Calculated properties

hcp Co by r²SCAN-L -> volume of the conventional unit cell 21.29 Å³, number of atoms in the cell 2, volume per atom 10.64 Å³
CsTl<sub>2</sub>TaTe<sub>4</sub> (space group I-42m, tetragonal) by r²SCAN+rVV10 -> cell volume V (Z = 2) 623.4 Å³
TiPtSe<sub>2</sub>Te<sub>2</sub> (space group Cm, monoclinic) by r²SCAN+rVV10 -> unit-cell volume 293.2 Å³, number of atoms in the cell 12
Al<sub>2</sub>Ga<sub>2</sub>N<sub>3</sub>P (space group Cm, monoclinic) by r²SCAN+D3(BJ)-ATM -> unit cell volume 204.9 Å³, number of atoms in the cell 16
Li<sub>2</sub>InAlSe<sub>2</sub>S<sub>2</sub> (space group C2, monoclinic) by DFT (PBEsol) -> cell volume 356.8 Å³, number of formula units Z 2, volume per atom 22.30 Å³
AgAu<sub>7</sub>In<sub>2</sub>Sb<sub>2</sub> (space group C2/m, monoclinic) by DFT (r2SCAN) -> unit cell volume (24 atoms) 520.6 Å³
Sr<sub>2</sub>SnO<sub>4</sub> (space group Cmce, orthorhombic) by hybrid DFT (HSE06) -> volume of the conventional unit cell (28 atoms) 414.7 Å³
Nb<sub>2</sub>CN (space group P-3m1, trigonal) by DFT (LDA) -> conventional cell volume (12 atoms) 127.3 Å³, volume per atom 10.61 Å³
FeCoPt<sub>2</sub> (space group Pmmm, orthorhombic) by DFT (PBEsol) -> unit cell volume 52.77 Å³, number of formula units Z 1
Sn (space group Fm-3m, cubic) by DFT (PBEsol) -> unit cell volume 105.7 Å³, number of atoms in the cell 4
Cs<sub>2</sub>SF<sub>4</sub>Cl<sub>2</sub> (space group I4/m, tetragonal) by DFT (r2SCAN) -> unit-cell volume 503.1 Å³, number of formula units Z 2, volume per atom 27.95 Å³
IrNi7Ge4 (space group P-3m1) by r²SCAN+rVV10 -> cell volume V 140.6 Å³, number of formula units Z 1
C<sub>4</sub>H<sub>10</sub>Al<sub>3</sub>FNO<sub>13</sub>P<sub>3</sub> (space group P-1, triclinic) by r²SCAN+rVV10 -> volume of the conventional unit cell (70 atoms) 746.2 Å³
Bi<sub>6</sub>SeS<sub>5</sub>Te<sub>3</sub> (space group Cm, monoclinic) by rev-vdW-DF2 -> unit cell volume (Z = 2) 877.6 Å³
AgCuAl<sub>2</sub>Te<sub>4</sub> (space group I-4, tetragonal) by DFT (r2SCAN) -> unit cell volume 464.2 Å³, number of atoms in the cell 16
Ge<sub>2</sub>Si (space group Imm2, orthorhombic) by DFT (r2SCAN) -> cell volume 261.6 Å³, number of formula units Z 4
SrPb<sub>3</sub> (space group Pm-3m, cubic) by PET-OMAD-S (machine-learned potential) -> unit cell volume (Z = 1) 120.8 Å³
HgZnSSe (space group R3m, rhombohedral) by rev-vdW-DF2 -> unit cell volume (hexagonal axes, 12 atoms) 296.1 Å³
IrCoSi<sub>4</sub> (space group P4/mmm, tetragonal) by PET-OMAD-S (machine-learned potential) -> volume of the unit cell 82.97 Å³, number of atoms in the cell 6
PdNiGeSi (space group Pmn2<sub>1</sub>, orthorhombic) by PET-OMat-S (machine-learned potential) -> unit cell volume (8 atoms) 115.4 Å³
MnCo<sub>2</sub>In (space group Fm-3m, cubic) by rSCAN -> unit-cell volume (16 atoms) 215.1 Å³
Sr2Cd2Bi3 (space group C2/m) by r²SCAN+rVV10 -> unit-cell volume (Z = 4) 913.6 Å³
WMoS<sub>4</sub> (space group P-6m2, hexagonal) by DFT (LDA) -> cell volume V 101.1 Å³, number of atoms in the cell 6
η-TiNi<sub>3</sub> (space group P6<sub>3</sub>/mmc, hexagonal) by hybrid DFT (HSE06) -> unit cell volume 181.1 Å³, number of formula units Z 4, volume per atom 11.32 Å³
L21 Pd<sub>2</sub>ZrAl by BLYP -> unit cell volume 281.4 Å³, number of atoms in the cell 16
KIBr2 (space group P63/mmc) by DFT (LDA) -> cell volume V (Z = 2) 349.2 Å³
YCrO4 (space group I41/a) by r²SCAN+U -> unit cell volume (Z = 4) 281.5 Å³
In2GaAlSb4 (space group R3m) by DFT (LDA) -> conventional cell volume (hexagonal axes) 741.1 Å³, number of formula units Z 3
Ta<sub>2</sub>AlC MAX phase by r²SCAN+SOC -> unit-cell volume 113.9 Å³, number of atoms in the cell 8, volume per atom 14.24 Å³
wurtzite InAs (space group P6<sub>3</sub>mc, hexagonal) by PBEsol+D3 -> cell volume V 112.7 Å³, number of atoms in the cell 4, volume per atom 28.18 Å³
SiGe (space group Imm2, orthorhombic) by SevenNet-0 (machine-learned potential) -> volume of the unit cell 262.1 Å³, number of atoms in the cell 12
HfCr<sub>2</sub>AlC<sub>2</sub> (space group P6<sub>3</sub>/mmc, hexagonal) by DFT (r2SCAN) -> conventional cell volume 147.8 Å³, number of formula units Z 2